Computed values

## Pd2CoF9 in No. 5
r²SCAN+U results
electrons per atom (filled shells, Co 3d): 7.0
band centre from the valence band top (filled shells, Co 3d): -3.06 eV
electrons per atom (filled shells, Pd 4d): 7.7
band centre from the valence band top (filled shells, Pd 4d): -3.98 eV
electrons per atom (filled shells, F 2p): 5.6
band centre from the valence band top (filled shells, F 2p): -4.33 eV

## GaNiLa4 in No. 11
DFT-r2SCAN results
electrons per atom (filled shells, La 5d): 2.2
band centre from the Fermi level (filled shells, La 5d): -1.35 eV
electrons per atom (filled shells, La 4f): 0.1
band centre from the Fermi level (filled shells, La 4f): -1.12 eV
electrons per atom (filled shells, Ni 3d): 8.8
band centre from the Fermi level (filled shells, Ni 3d): -2.20 eV

## AuPdLaSi2 in No. 119
DFT-r2SCAN results
electrons per atom (filled shells, Au 5d): 9.5
band centre from the Fermi level (filled shells, Au 5d): -5.55 eV
electrons per atom (filled shells, Si 3p): 3.0
band centre from the Fermi level (filled shells, Si 3p): -3.52 eV

## SrCa2PuSe4 in P2/m
r²SCAN+rVV10 results
electrons per atom (filled shells, Pu 6d): 1.9
electrons per atom (filled shells, Pu 5f): 5.7
band centre from the Fermi level (filled shells, Pu 5f): -0.69 eV
electrons per atom (filled shells, Se 4p): 5.1
band centre from the Fermi level (filled shells, Se 4p): -4.05 eV

## Bi2BaO6 in No. 70
DFT-r2SCAN results
electrons per atom (filled shells, O 2p): 5.0
band centre from the valence band top (filled shells, O 2p): -1.55 eV

## LaBr2F in No. 160
r²SCAN+rVV10 results
electrons per atom (filled shells, La 5d): 1.2
band centre from the valence band top (filled shells, La 5d): -2.51 eV
electrons per atom (filled shells, La 4f): 0.2
band centre from the valence band top (filled shells, La 4f): -1.99 eV
electrons per atom (filled shells, Br 4p): 5.3
band centre from the valence band top (filled shells, Br 4p): -1.11 eV

## GeH4 in No. 19
r²SCAN+rVV10 results
electrons per atom (filled shells, Ge 4s): 1.1
band centre from the valence band top (filled shells, Ge 4s): -6.87 eV
electrons per atom (filled shells, Ge 4p): 2.6
band centre from the valence band top (filled shells, Ge 4p): -0.85 eV
electrons per atom (filled shells, H 1s): 1.0
band centre from the valence band top (filled shells, H 1s): -1.71 eV

## RbCeNiSe3 in Cmcm
r²SCAN+rVV10 results
electrons per atom (filled shells, Rb 4p): 6.0
band centre from the valence band top (filled shells, Rb 4p): -10.96 eV
electrons per atom (filled shells, Ce 5d): 2.2
electrons per atom (filled shells, Ce 4f): 1.1
band centre from the valence band top (filled shells, Ce 4f): -0.77 eV
electrons per atom (filled shells, Ni 3d): 8.6

## ZnLa3O in No. 63
r²SCAN+rVV10 results
electrons per atom (filled shells, La 5d): 2.2
band centre from the Fermi level (filled shells, La 5d): -1.48 eV
electrons per atom (filled shells, La 4f): 0.1
band centre from the Fermi level (filled shells, La 4f): -1.79 eV
electrons per atom (filled shells, Zn 3d): 9.9
band centre from the Fermi level (filled shells, Zn 3d): -7.08 eV

## Ti6MnSn2 in P-62m
DFT-r2SCAN results
electrons per atom (filled shells, Ti 3d): 2.9
band centre from the Fermi level (filled shells, Ti 3d): -1.44 eV
electrons per atom (filled shells, Mn 3d): 5.9
band centre from the Fermi level (filled shells, Mn 3d): -2.04 eV
electrons per atom (filled shells, Sn 5s): 1.4
band centre from the Fermi level (filled shells, Sn 5s): -8.06 eV

## Pd8LaCa3 in No. 160
DFT-r2SCAN results
electrons per atom (filled shells, La 5d): 2.2
band centre from the Fermi level (filled shells, La 5d): -2.79 eV
electrons per atom (filled shells, La 4f): 0.2
band centre from the Fermi level (filled shells, La 4f): -2.39 eV
electrons per atom (filled shells, Pd 4d): 9.4
band centre from the Fermi level (filled shells, Pd 4d): -2.88 eV

## GaNi2LaSb in No. 129
DFT-r2SCAN results
electrons per atom (filled shells, Sb 5p): 3.6
band centre from the Fermi level (filled shells, Sb 5p): -3.58 eV

## La4AgGeN in Cmcm
DFT-r2SCAN results
electrons per atom (filled shells, Ge 4s): 1.4
band centre from the Fermi level (filled shells, Ge 4s): -7.81 eV
electrons per atom (filled shells, Ge 4p): 3.1
band centre from the Fermi level (filled shells, Ge 4p): -1.58 eV
electrons per atom (filled shells, N 2p): 3.9
band centre from the Fermi level (filled shells, N 2p): -3.02 eV

## AgGe2AsS6 in No. 15
DFT-r2SCAN results
electrons per atom (filled shells, Ag 4d): 9.8
band centre from the valence band top (filled shells, Ag 4d): -3.22 eV
electrons per atom (filled shells, Ge 4s): 1.2
band centre from the valence band top (filled shells, Ge 4s): -10.43 eV
electrons per atom (filled shells, Ge 4p): 2.1
electrons per atom (filled shells, As 4s): 1.9

## Ba2BiIrO6 in Fm-3m
DFT-r2SCAN results
electrons per atom (filled shells, Ba 5p): 5.9
band centre from the Fermi level (filled shells, Ba 5p): -12.58 eV
electrons per atom (filled shells, Bi 6s): 1.7
band centre from the Fermi level (filled shells, Bi 6s): -8.74 eV
electrons per atom (filled shells, Bi 6p): 1.2
band centre from the Fermi level (filled shells, Bi 6p): -5.65 eV

## CrAg6F12 in No. 148
DFT-r2SCAN results
electrons per atom (filled shells, Ag 4d): 9.6
band centre from the Fermi level (filled shells, Ag 4d): -1.89 eV
electrons per atom (filled shells, Cr 3d): 3.8
band centre from the Fermi level (filled shells, Cr 3d): -2.67 eV
electrons per atom (filled shells, F 2p): 5.6
band centre from the Fermi level (filled shells, F 2p): -4.31 eV

## TlBiSe2O8 in No. 148
DFT-r2SCAN results
electrons per atom (filled shells, Tl 6s): 2.0
band centre from the valence band top (filled shells, Tl 6s): -2.19 eV
electrons per atom (filled shells, Tl 6p): 0.4
band centre from the valence band top (filled shells, Tl 6p): -2.63 eV
electrons per atom (filled shells, Bi 6s): 1.9
band centre from the valence band top (filled shells, Bi 6s): -8.02 eV

## hcp Fe
DFT-r2SCAN results
electrons per atom (filled shells, Fe 3d): 6.7
band centre from the Fermi level (filled shells, Fe 3d): -2.67 eV

## Mn2SnV3P6O24 in No. 1
r²SCAN+U results
electrons per atom (filled shells, V 3d): 3.0
band centre from the valence band top (filled shells, V 3d): -3.11 eV
electrons per atom (filled shells, P 3p): 1.0
band centre from the valence band top (filled shells, P 3p): -6.95 eV
electrons per atom (filled shells, O 2p): 5.1
band centre from the valence band top (filled shells, O 2p): -4.74 eV

## IrFeMg2Ge2 in No. 72
DFT-r2SCAN results
electrons per atom (filled shells, Ge 4p): 3.6
band centre from the Fermi level (filled shells, Ge 4p): -3.66 eV

## RhRu5Sc6 in No. 71
DFT-r2SCAN results
electrons per atom (filled shells, Sc 3d): 1.8
band centre from the Fermi level (filled shells, Sc 3d): -1.88 eV
electrons per atom (filled shells, Ru 4d): 7.6
band centre from the Fermi level (filled shells, Ru 4d): -1.66 eV
electrons per atom (filled shells, Rh 4d): 8.4
band centre from the Fermi level (filled shells, Rh 4d): -2.42 eV

## CoMnP2 in No. 31
DFT-r2SCAN results
electrons per atom (filled shells, Mn 3d): 6.0
band centre from the Fermi level (filled shells, Mn 3d): -2.47 eV
electrons per atom (filled shells, Co 3d): 8.0
band centre from the Fermi level (filled shells, Co 3d): -2.33 eV
electrons per atom (filled shells, P 3p): 3.6
band centre from the Fermi level (filled shells, P 3p): -4.98 eV

## Cu2NaPSe4 in No. 121
DFT-r2SCAN results
electrons per atom (filled shells, Cu 3d): 9.8
band centre from the valence band top (filled shells, Cu 3d): -1.89 eV
electrons per atom (filled shells, P 3p): 3.0
electrons per atom (filled shells, Se 4p): 4.7
band centre from the valence band top (filled shells, Se 4p): -3.49 eV

## Y2PdSn3 in Cm
DFT-r2SCAN results
electrons per atom (filled shells, Y 4d): 2.1
band centre from the Fermi level (filled shells, Y 4d): -2.06 eV
electrons per atom (filled shells, Pd 4d): 9.3
band centre from the Fermi level (filled shells, Pd 4d): -3.41 eV
electrons per atom (filled shells, Sn 5s): 1.4
band centre from the Fermi level (filled shells, Sn 5s): -7.68 eV

## Cu3LuBa2O6 in No. 123
r²SCAN+U results
electrons per atom (filled shells, Cu 3d): 9.4
band centre from the valence band top (filled shells, Cu 3d): -3.46 eV
electrons per atom (filled shells, O 2p): 5.2
band centre from the valence band top (filled shells, O 2p): -2.75 eV

## Ni2Sr2GeN in No. 71
DFT-r2SCAN results
electrons per atom (filled shells, Ni 3d): 8.8
band centre from the Fermi level (filled shells, Ni 3d): -2.20 eV
electrons per atom (filled shells, Ge 4s): 1.6
band centre from the Fermi level (filled shells, Ge 4s): -9.10 eV
electrons per atom (filled shells, Ge 4p): 3.7
band centre from the Fermi level (filled shells, Ge 4p): -2.90 eV

## PtBiF7 in No. 14
DFT-r2SCAN results
electrons per atom (filled shells, Bi 6s): 1.9
band centre from the valence band top (filled shells, Bi 6s): -7.61 eV
electrons per atom (filled shells, Bi 6p): 0.9
band centre from the valence band top (filled shells, Bi 6p): -4.94 eV
electrons per atom (filled shells, Pt 5d): 7.4
band centre from the valence band top (filled shells, Pt 5d): -3.08 eV

## C20H10F8N2 in No. 4
r²SCAN+rVV10 results
electrons per atom (filled shells, F 2p): 5.0
band centre from the valence band top (filled shells, F 2p): -7.57 eV

## WAlYO6 in No. 163
DFT-r2SCAN results
electrons per atom (filled shells, Y 4d): 1.0
band centre from the valence band top (filled shells, Y 4d): -2.72 eV
electrons per atom (filled shells, Al 3p): 0.6
band centre from the valence band top (filled shells, Al 3p): -3.67 eV
electrons per atom (filled shells, W 5d): 3.0
band centre from the valence band top (filled shells, W 5d): -4.17 eV

## CuNbGe2 in No. 129
DFT-r2SCAN results
electrons per atom (filled shells, Ge 4p): 2.8
band centre from the Fermi level (filled shells, Ge 4p): -4.15 eV

## SnPd3O6 in No. 65
DFT-r2SCAN results
electrons per atom (filled shells, O 2p): 4.9
band centre from the Fermi level (filled shells, O 2p): -5.00 eV

## C2H3AgN3O4Re in No. 2
r²SCAN+rVV10 results
electrons per atom (filled shells, O 2p): 4.7
band centre from the valence band top (filled shells, O 2p): -3.57 eV
electrons per atom (filled shells, N 2p): 3.6
band centre from the valence band top (filled shells, N 2p): -6.25 eV
electrons per atom (filled shells, H 1s): 0.6
band centre from the valence band top (filled shells, H 1s): -8.43 eV